Hf3Ni4Bi2Sb2 (space group I-42m, tetragonal) / r²SCAN / elastic tensor component C11 211 GPa / elastic tensor component C12 69.4 GPa / elastic tensor component C13 66.3 GPa / elastic tensor component C33 202 GPa / elastic tensor component C44 59.8 GPa / elastic tensor component C66 67.6 GPa
W2NiRh (space group Pmm2, orthorhombic) / r²SCAN / main component Vzz of the EFG tensor at Ni 1.10 ×10²¹ V/m² / Ni quadrupolar asymmetry parameter ηQ 0.51 / size of the Ni NMR quadrupolar coupling CQ 4.30 MHz / highest Ni NQR frequency 2.24 MHz / main component Vzz of the EFG tensor at Rh -2.48 ×10²¹ V/m² / Rh quadrupolar asymmetry parameter ηQ 0.37
Ni3Sn4(001)/LaN(100) interface / r2SCAN+rVV10 (remark: this method failed a lab check: work of separation) / work of separation (WoS) 1.36 J m-2
scheelite-type ytterbium orthophosphate, at 300 K / r²SCAN / cubic anharmonicity of the forces at classical thermal amplitudes as a percentage of the harmonic term 13 / percentage of the inverse lifetime of heat-carrying phonons due to four-phonon collisions 3 / 100 × κC/(κP + κC) 3